Simulation summary

Crystal, Space group, Theory, Magnetization M [μ_B/atom]
ThZr₂O₆, Pmmn, DFT (r2SCAN), 0.00
NbSeCl, P3̄m1, vdW-DF-cx, 0.00
ThIn₃, I4/mmm, DFT (r2SCAN), 0.00
Mn₂VO₄, Cm, r²SCAN+U, 0.86